Computed values

| Crystal | Space group | Case | experiment | Theory | Remark | Result |
|---|---|---|---|---|---|---|
| strontium aluminum antimonide SrAl2Sb2 | #166 | T = 600 K | - | r2SCAN+rVV10 | - | lattice thermal conductivity along the a axis 4.8 W/(m·K); lattice thermal conductivity along the b axis 4.8 W/(m·K); lattice thermal conductivity κl in the c direction 4.0 W/(m·K) |
| CdBeS2 | I-42d | at 300 K | - | DFT (r2SCAN) | - | lattice thermal conductivity along the a axis 9.9 W/(m·K); lattice thermal conductivity along the b axis 9.9 W/(m·K); lattice thermal conductivity κl in the c direction 7.3 W/(m·K) |
| ScP2S6 | #146 | T = 600 K | - | r2SCAN+rVV10 | metallic, and in good metals electrons carry most of the heat; the lattice part leaves out scattering by electrons, so may be too high | lattice thermal conductivity along the a axis 2.0 W/(m·K); lattice thermal conductivity along the b axis 2.0 W/(m·K); lattice thermal conductivity κl in the c direction 0.67 W/(m·K) |
| zinc gallium aluminum telluride ZnGaAlTe4 | #82 | T = 600 K | - | r2SCAN+rVV10 | - | lattice thermal conductivity 2.6 W/(m·K); isotopically pure lattice thermal conductivity 2.7 W/(m·K); phonon thermal conductivity for a grain size of 100 nm 1.7 W/(m·K); thermal diffusivity α (lattice only) 1.9 mm²/s; constant-volume volumetric heat capacity ρc_v 1.35 MJ/(m³ K); heat-capacity-weighted mean anharmonic linewidth relative to frequency (%) 2.3 |
| magnesium cobalt gallium oxide MgCoGaO4 | #91 | T = 600 K | - | r2SCAN+U | - | lattice thermal conductivity 22 W/(m·K); isotopically pure lattice thermal conductivity 22 W/(m·K); phonon thermal conductivity for a grain size of 100 nm 12 W/(m·K); thermal diffusivity α (lattice only) 5.5 mm²/s; constant-volume volumetric heat capacity ρc_v 3.89 MJ/(m³ K); heat-capacity-weighted mean anharmonic linewidth relative to frequency (%) 1.0 |
| CdI2-type nickel dioxide | - | T = 300 K | - | r2SCAN+U+rVV10 | - | lattice thermal conductivity 280 W/(m·K); isotopically pure lattice thermal conductivity 340 W/(m·K); phonon thermal conductivity for a grain size of 100 nm 96 W/(m·K); thermal diffusivity α (lattice only) 100 mm²/s; constant-volume volumetric heat capacity ρc_v 2.78 MJ/(m³ K); heat-capacity-weighted mean anharmonic linewidth relative to frequency (%) 0.17 |
| silicon monoselenide (SiSe) | #36 | T = 300 K | - | r2SCAN+rVV10 | - | lattice thermal conductivity 11 W/(m·K); isotopically pure lattice thermal conductivity 11 W/(m·K); phonon thermal conductivity for a grain size of 100 nm 7.2 W/(m·K); thermal diffusivity α (lattice only) 7.3 mm²/s; constant-volume volumetric heat capacity ρc_v 1.47 MJ/(m³ K); heat-capacity-weighted mean anharmonic linewidth relative to frequency (%) 1.4 |
| calcium tellurate (CaTeO4) | #60 | T = 300 K | - | DFT (r2SCAN) | - | lattice thermal conductivity along the a axis 4.9 W/(m·K); lattice thermal conductivity along the b axis 4.2 W/(m·K); lattice thermal conductivity κl in the c direction 7.7 W/(m·K) |
| Mn2FeSbO6 | P21/c | at 600 K | - | r2SCAN+U | - | lattice thermal conductivity along the a axis 1.9 W/(m·K); lattice thermal conductivity along the b axis 2.1 W/(m·K); lattice thermal conductivity κl in the c direction 2.0 W/(m·K) |
| magnesium gallium selenide (MgGa2Se4) | #166 | T = 600 K | - | r2SCAN+rVV10 | - | lattice thermal conductivity 4.0 W/(m·K); isotopically pure lattice thermal conductivity 4.0 W/(m·K); phonon thermal conductivity for a grain size of 100 nm 2.9 W/(m·K); thermal diffusivity α (lattice only) 2.3 mm²/s; constant-volume volumetric heat capacity ρc_v 1.70 MJ/(m³ K); heat-capacity-weighted mean anharmonic linewidth relative to frequency (%) 2.8 |
| Rh2O3(II)-type iron(III) oxide | - | T = 300 K | Fe2O3 (hematite, R-3c): thermal conductivity = 15 W/(m K) (296 K) | r2SCAN+U | - | lattice thermal conductivity 8.7 W/(m·K); isotopically pure lattice thermal conductivity 8.8 W/(m·K); phonon thermal conductivity for a grain size of 100 nm 5.9 W/(m·K); thermal diffusivity α (lattice only) 2.7 mm²/s; constant-volume volumetric heat capacity ρc_v 3.24 MJ/(m³ K); heat-capacity-weighted mean anharmonic linewidth relative to frequency (%) 2.3 |
| zinc zirconium fluoride Zn2ZrF8 | #12 | T = 300 K | - | DFT (r2SCAN) | - | lattice thermal conductivity along the a axis 2.1 W/(m·K); lattice thermal conductivity along the b axis 2.8 W/(m·K); lattice thermal conductivity κl in the c direction 2.2 W/(m·K) |
| barium calcium selenide Ba3CaSe4 | #65 | T = 300 K | - | r2SCAN+rVV10 | - | lattice thermal conductivity 3.5 W/(m·K); isotopically pure lattice thermal conductivity 3.5 W/(m·K); phonon thermal conductivity for a grain size of 100 nm 2.2 W/(m·K); thermal diffusivity α (lattice only) 2.9 mm²/s; constant-volume volumetric heat capacity ρc_v 1.21 MJ/(m³ K); heat-capacity-weighted mean anharmonic linewidth relative to frequency (%) 1.7 |
| RbV(HPO3)2 | #36 | T = 300 K | - | r2SCAN+U | - | lattice thermal conductivity 2.2 W/(m·K); isotopically pure lattice thermal conductivity 2.2 W/(m·K); phonon thermal conductivity for a grain size of 100 nm 1.9 W/(m·K); thermal diffusivity α (lattice only) 1.2 mm²/s; constant-volume volumetric heat capacity ρc_v 1.91 MJ/(m³ K); heat-capacity-weighted mean anharmonic linewidth relative to frequency (%) 3.9 |
| lanthanum(III) selenide (La2Se3) | #11 | T = 300 K | - | r2SCAN+rVV10 | - | lattice thermal conductivity 2.3 W/(m·K); isotopically pure lattice thermal conductivity 2.3 W/(m·K); phonon thermal conductivity for a grain size of 100 nm 1.7 W/(m·K); thermal diffusivity α (lattice only) 1.7 mm²/s; constant-volume volumetric heat capacity ρc_v 1.33 MJ/(m³ K); heat-capacity-weighted mean anharmonic linewidth relative to frequency (%) 1.4 |
| La2EuS4 | I-42d | at 300 K | - | DFT (r2SCAN) | - | lattice thermal conductivity 2.1 W/(m·K); isotopically pure lattice thermal conductivity 2.1 W/(m·K); phonon thermal conductivity for a grain size of 100 nm 1.4 W/(m·K); thermal diffusivity α (lattice only) 1.3 mm²/s; constant-volume volumetric heat capacity ρc_v 1.63 MJ/(m³ K); heat-capacity-weighted mean anharmonic linewidth relative to frequency (%) 2.3 |